Calculated properties

## Tl2Cu3Br8 (space group C2/m)
r2SCAN+U+rVV10 results
number of 6s electrons per thallium atom in filled states: 1.5
occupied Tl 6s band center relative to the Fermi level: -5.18 eV
number of 6p electrons per thallium atom in filled states: 1.2
number of 3d electrons per copper atom in filled states: 9.8
occupied Cu 3d band center relative to the Fermi level: -2.23 eV
number of 4p electrons per bromine atom in filled states: 5.3

## Cu3Ni3Sn2 (space group Fmmm), -1.5% isotropic strain within the (100) plane
PET-OMat-S (machine-learned potential) results
lowest optical-branch frequency at the BZ center (negative for an imaginary mode): 69.91 1/cm

## La7AgMn8O24 (space group Pm-3m)
HSE06 results
calculated band gap in one spin channel: 4.57 eV

## Th2B2C3 (space group Pnnm)
HSE06 + spin-orbit coupling results
relaxation-time-normalized electrical conductivity of the undoped crystal parallel to the a axis at 300 K: 400 ×10¹⁸ per Ω m s
relaxation-time-normalized electrical conductivity of the undoped crystal parallel to the a axis at 600 K: 410 ×10¹⁸ per Ω m s
relaxation-time-normalized electrical conductivity of the undoped crystal parallel to the a axis at 900 K: 410 ×10¹⁸ per Ω m s
undoped conductivity σ along lattice vector b divided by scattering time τ at 300 K: 42 ×10¹⁸ per Ω m s
undoped conductivity σ along lattice vector b divided by scattering time τ at 600 K: 42 ×10¹⁸ per Ω m s
undoped conductivity σ along lattice vector b divided by scattering time τ at 900 K: 44 ×10¹⁸ per Ω m s

## Y5Ge2O12 (space group C2/m), (100) surface, ending in YGe2O4 over 4 O and, on the other side, ending in 4 O over 2 Y
r²SCAN results
mean specific surface energy: 1.25 J/m²
isotropic part of the mean tensile surface stress: 2.0 N/m

## SrZn3 (space group Cmcm)
r²SCAN results
minimum Zn–Zn interatomic distance: 2.50 Å
shortest Sr–Zn distance: 3.17 Å

## LaZn11Ge (space group C2/m)
r²SCAN results
Vzz(La): 4.20 ×10²¹ V/m²
lanthanum electric field gradient (EFG) asymmetry parameter: 0.33
modulus of the lanthanum nuclear quadrupole coupling e²Qq/h: 20.9 MHz
position of the highest-frequency peak in the lanthanum NQR spectrum: 4.43 MHz
Vzz(Ge): -6.31 ×10²¹ V/m²
germanium electric field gradient (EFG) asymmetry parameter: 0.21

## WBeB (space group Cmcm)
r²SCAN results
magnetic moment per atom: 0.00 μ_B/atom

## EuGa2Se2S2 (space group Cccm)
r2SCAN+rVV10 results
number of 4p electrons per selenium atom in filled states: 4.5
VBM-referenced center of mass of the occupied Se 4p partial DOS: -4.08 eV
number of 3p electrons per sulfur atom in filled states: 4.6
VBM-referenced center of mass of the occupied S 3p partial DOS: -4.34 eV

## Ga4AlBN4Sb2 (space group Cm)
HSE06 results
remark: doubtful: it includes the strain energy of another functional's geometry
formation energy: -0.05 eV atom⁻¹

## Ca4IrPt (space group C2/c)
LDA results
density of electronic states g(E) within roughly 0.4 eV on either side of the Fermi level: 0.425 states/eV per atom

## Sc6IrCu5 (space group Cmmm)
r²SCAN results
average volume of scandium atoms by Bader partitioning: 11.2 Å^3
average volume of iridium atoms by Bader partitioning: 28.4 Å^3
average volume of copper atoms by Bader partitioning: 21.5 Å^3